Simulation summary

melt-quenched amorphous Zr₀.₁₆₆₇Si₀.₁₆₆₇O₀.₆₆₆₇, Ta_Zr by HSE06 (remark: this method missed its lab check; a learned potential made the glass) → standard deviation over sites of the vertical charge transition level above the VBM, charge +1 to 0 0.13 eV, standard deviation over sites of the vertical charge transition level above the VBM, charge 0 to +1 0.20 eV, standard deviation over sites of the vertical charge transition level above the VBM, charge -1 to 0 0.43 eV
ScSb2 in P4/nmm by PBEsol → average DOS within approximately ±0.4 eV of the Fermi level 0.578 states/eV per atom, highest Γ-point phonon frequency of the simulation cell 219.3 cm^-1
Ga₃Ag in No. 123 by r2SCAN+rVV10 → formation energy from the elements 0.10 eV atom⁻¹
Ga₅CoSr in No. 123 by r²SCAN → unsigned quadrupole coupling constant (QCC) of Co 19.2 MHz, maximum cobalt nuclear quadrupole resonance (NQR) frequency 4.11 MHz
Ni₃NbTi₄Ge₄ in No. 6, Au_Ni (3-fold site), 1 in 6 by MS0 (remark: doubtful: it includes the strain energy of another functional's geometry) → substitutional energy 0.21 eV
Ruddlesden–Popper Zr₂Ba₃O₇ by HSE06 → computed direct band gap 4.85 eV
WV in No. 38 by SevenNet-0 (machine-learned potential) → average volume per atom 14.9 Å3/atom
Pd4Pt3Ag in C2/m by r²SCAN → N(E_F) 1.28 per eV per atom